HSE06 + SOC predicts that CrB-type niobium monoboride (#63) has a n_i(300 K) of 3.3e+21 per cm³, a n_i(600 K) of 3.3e+21 per cm³ and a n_i(900 K) of 3.4e+21 per cm³.

r2SCAN predicts that intermetallic YSn₂ (#63) has an Y 4d orbital occupancy per atom of 2.2, a DOS-weighted average of E − E_F over occupied Y 4d states of -2.02 eV, a Sn 5s orbital occupancy per atom of 1.4, a DOS-weighted average of E − E_F over occupied Sn 5s states of -7.12 eV, a Sn 5p orbital occupancy per atom of 2.7 and a DOS-weighted average of E − E_F over occupied Sn 5p states of -2.47 eV.

r2SCAN predicts that the lead indium sulfide PbIn₂S₄ (#62) has an electron polaron coupling constant α of 2.14, an electron-polaron binding energy E_b of 58 meV, a Fröhlich α (holes) of 2.41, a hole polaron binding energy of 65 meV and an effective LO phonon energy ħω_LO of 26 meV.

r2SCAN gives intermetallic Ni₄ZnAl₃ (#123) a wavelength of the reflectance dip of 490 nm and a minimum reflectance of the dip of 38 %.

a dielectric-dependent hybrid + SOC gives the BiSc₀.₅Y₀.₅O₃–La₀.₅Bi₀.₅Sc₀.₅Y₀.₅O₃ heterointerface on BiSc₀.₅Y₀.₅O₃(001) a ΔE_v (BiSc₀.₅Y₀.₅O₃ relative to La₀.₅Bi₀.₅Sc₀.₅Y₀.₅O₃) of 0.140 eV, a calculated band gap of BiSc₀.₅Y₀.₅O₃ of 3.568 eV and a calculated band gap of La₀.₅Bi₀.₅Sc₀.₅Y₀.₅O₃ of 3.985 eV.

strained cells' levels (r2SCAN, without spin-orbit coupling) predicts that Na₂MgGeTe₄ (#121) has a deformation potential E_def of the valence band of 1.5 eV.

Boltzmann equation in the hybrid HSE06, with La's mass set to 300 gives La2SnSe (I41/amd) (temperature: 300, mass of: La, mass: 300.0) (remark: without scattering by electrons; metallic, and in good metals electrons carry most of the heat; the lattice part leaves out scattering by electrons, so may be too high) an average κ_L at 300 K (HSE06 BTE, one element's mass modified) of 5.47 W/(m K), a κ_L along the highest-κ_L direction with one element's mass modified (BTE, HSE06, 300 K) of 5.75 W/(m K), a smallest principal value of the HSE06 BTE lattice thermal conductivity tensor at 300 K with the mass of one element artificially altered of 4.89 W/(m K), a lattice thermal conductivity anisotropy ratio κ_max/κ_min at 300 K (BTE, HSE06, one element's mass changed) of 1.18, a HSE06-BTE mean phonon thermal conductivity κ_ph at 300 K with no isotope disorder and the mass of one element substituted of 5.49 W/(m K) and a HSE06 phonon BTE thermal conductivity in the a direction at 300 K with a modified mass for one atomic species of 5.75 W/(m K).

r2SCAN predicts that the lead titanium oxide Pb₃TiO₆ (#36) (remark: has imaginary modes; without LO-TO splitting) has a highest optical phonon frequency at Γ of 798 cm⁻¹.